- Li3YBi2Se6 [C2/m]: DFT-r2SCAN hole mass (at 11° from a) 0.19 m_e, hole mass (at 11° from the normal to the ab plane) 0.75 m_e, hole mass (along b) 1.2 m_e
- C4H9Li2MoNO9 [C2/m]: r2SCAN+U+rVV10 hole mass (at 5° from c) 2.4 m_e, hole mass (at 5° from the normal to the bc plane) 12 m_e